Simulation summary

Compound; Symmetry; Case; Method; Remark; Result
triclinic C₁₃H₉BrO; P-1, No. 2; -; r2SCAN+rVV10; -; "mean Bader atomic volume of carbon 10.6 Å³; mean Bader atomic volume of hydrogen 6.2 Å³; mean Bader atomic volume of oxygen 17.4 Å³; mean Bader atomic volume of bromine 37.5 Å³"
orthorhombic Tl₃CsBr₄; Cmmm, No. 65; -; r2SCAN+rVV10; -; "electron effective mass along c 0.30 mₑ; effective mass of electrons along the crystallographic a axis 0.31 mₑ; electron effective mass along b 1.3 mₑ"
tetragonal CuPdSrAs₂; P4/nmm, No. 129; -; DFT (r2SCAN); -; "4d-projected local density of states at the Fermi level per eV per strontium atom 0.28; 4d-projected local density of states at the Fermi level per eV per palladium atom 0.52; 3d-projected local density of states at the Fermi level per eV per copper atom 0.14; 4s-projected local density of states at the Fermi level per eV per arsenic atom 0.045; 4p-projected local density of states at the Fermi level per eV per arsenic atom 0.49"
Si4GeSn3; Pmm2; -; PET-OMAD-S (machine-learned potential); -; min. optical phonon freq. at Γ (imag. as negative) 54.89 cm-1
rhombohedral Nb₂Mg₂SrO₈; R3m, No. 160; -; SevenNet-l3i5 (machine-learned potential); without LO-TO splitting; highest-frequency Γ mode without LO–TO splitting 1017 cm-1
monoclinic InBi₂S₄I; C2/m, No. 12; -; DFT (PBEsol); doubtful; directionally averaged hole effective mass (harmonic mean) 0.700 mₑ
orthorhombic C₁₂H₈INO₂; Fdd2, No. 43; -; r2SCAN+rVV10; -; "electron density-of-states effective mass 6.5 mₑ; 300 K effective density of conduction-band states N_C 4.2e+20 cm^-3; energy separation between the two lowest conduction bands 0.00 eV; hole effective mass m_h* 1.3 mₑ; m_h* (DOS) 4.1 mₑ; N_V (300 K) 2.1e+20 cm^-3"
rhombohedral CeK₂Te₃O₁₂; R-3m, No. 166; -; DFT (r2SCAN); -; "electron density-of-states effective mass 1.7 mₑ; 300 K effective density of conduction-band states N_C 5.5e+19 cm^-3; energy separation between the two lowest conduction bands 0.15 eV; hole effective mass m_h* 2.3 mₑ; m_h* (DOS) 6.3 mₑ; N_V (300 K) 4e+20 cm^-3"
triclinic SrB₂SiS₆; P1, No. 1; -; DSH; -; theoretical lowest direct band-gap energy E_dir 4.396 eV
monoclinic TiGeWO₆; Cc, No. 9; -; r2SCANh; -; cell volume per atom 12 Å³ per atom
monoclinic Sr₄Te₂Br₃Cl; Cm, No. 8; -; PET-OMat-S+D3(BJ) (machine-learned potential); -; incompressibility 29 GPa
tetragonal Sn₂ZnRh₄Fe; P4/mmm, No. 123; -; DFT (r2SCAN); not the ground state; magnetic moment 0.5 μB per atom
BaCaAu2P2; P-3m1; -; DFT (r2SCAN); -; "EFG V_zz (Ba) -5.38 ×10²¹ V/m²; η of the EFG at Ba 0.00; magnitude of the Ba quadrupole coupling constant 30.7 MHz; Ba NQR frequency ν_NQR (highest line) 15.3 MHz; EFG V_zz (Ca) 0.00 ×10²¹ V/m²; EFG V_zz (P) -6.62 ×10²¹ V/m²"
orthorhombic Sc₄GeS₂; Cmcm, No. 63; -; DFT (r2SCAN); -; "magnitude of the S quadrupole coupling constant 2.22 MHz; S NQR frequency ν_NQR (highest line) 1.21 MHz"
ZrCu amorphous alloy (atomic ratio Zr:Cu = 51:49); -; -; DFT (r2SCAN); a learned potential made the glass; "mass density (ρ) 7.359 g/cc; average CN 12.09; average bond length 2.912 angstrom; energy of formation from the elements -0.045 eV/atom"
NaSr2LaTi4O12; P-42m; -; r2SCAN shifted to the HSE06 gap; -; "ordinary refractive index at 589 nm 2.33; refractive index for 589 nm light polarised parallel to the c-axis 2.34"
monoclinic Ti₂NiTe₄; P2/c, No. 13; -; DFT (r2SCAN); -; E_form -0.6 eV/atom
monoclinic Cd₂Cl₃F; C2/m, No. 12; -; r2SCAN+rVV10; -; "avg. Bader charge (Cd) 1.28 e; avg. Bader charge (Cl) -0.60 e; avg. Bader charge (F) -0.77 e"
orthorhombic ZnTe₅; Cmmm, No. 65; -; r2SCAN+rVV10; -; "3d-projected local density of states at the Fermi level per eV per zinc atom 0.021; 5s-projected local density of states at the Fermi level per eV per tellurium atom 0.013; 5p-projected local density of states at the Fermi level per eV per tellurium atom 0.41"
rhombohedral AlGaP₂; R3m, No. 160; C dopant on a P site (C_P), 3a site at x = 0, y = 0, z = 0.12, growth conditions giving the lowest defect formation energy; r2SCAN with HSE06 band edges; -; defect formation energy at the valence band maximum (q = -1) 2.16 eV
hexagonal Ag₃Pd₂Mg; P6/mmm, No. 191; -; DFT (r2SCAN); -; density of states N(E) averaged over approximately E_F ± 0.2 eV 0.281 states/eV per atom
triclinic Nb₂Sr₄O₉; P-1, No. 2; -; DFT (r2SCAN); -; "C24 -4.6 GPa; C25 -4.5 GPa; C26 18.6 GPa; C34 4.6 GPa; C35 -18.6 GPa; C36 4.6 GPa"
orthorhombic NH₄BePO₄; Pna2₁, No. 33; -; DFT (r2SCAN); -; incompressibility 68 GPa
orthorhombic TaGaO₄; Pna2₁, No. 33; evaluated at temperature T = 300 K; DFT (r2SCAN); -; "a-axis lattice thermal conductivity 3.2 W/mK; lattice contribution to the b-axis thermal conductivity 4.7 W/mK; κ_L along c 4.9 W/mK"
monoclinic VNaF₆; C2/m, No. 12; -; DFT (r2SCAN); -; effective mass of electrons 22.00 mₑ
I4/mcm Co2B(101) on Fddd TiSi2(111); -; -; r2SCAN+rVV10; -; "ideal work of separation 4.33 J/m^2; shortest distance across the interface 2.07 angstrom; Φ(Co₂B) − Φ(TiSi₂) 0.0868 eV"
rhombohedral BaSrSe₂O₈; R-3, No. 148; n-type carriers; HSE06 with spin–orbit coupling; -; "peak relaxation-time-normalized power factor at room temperature 3.0 ×10¹⁰ W/(m K² s); peak relaxation-time-normalized power factor at 600 K 8.1 ×10¹⁰ W/(m K² s); peak relaxation-time-normalized power factor at 900 K 14 ×10¹⁰ W/(m K² s)"
rhombohedral MgCu₂Se₂; R-3m, No. 166; -; DFT (r2SCAN); -; "average Cu vibrational frequency ω_av 103 cm-1; average Mg vibrational frequency ω_av 212 cm-1; average Se vibrational frequency ω_av 144 cm-1"
LiAlB14; Imma; at 600 K; DFT (r2SCAN); -; wavenumber below which modes carry 90% of the heat in a polycrystal with 100 nm grains 668 cm-1
trigonal Li₂SiF₆; P-31m, No. 162; -; DFT (PBEsol); without LO-TO splitting; highest-frequency Γ mode without LO–TO splitting 687 cm-1
monoclinic MnTlIBr₂; P2₁/m, No. 11; -; hybrid DFT (HSE06); -; size of the largest magnetic moment inside any manganese atomic sphere 4.42 μB
triclinic MnCaLi₂Cl₈; P-1, No. 2; -; r2SCAN+U+rVV10; -; J_s 0.13 T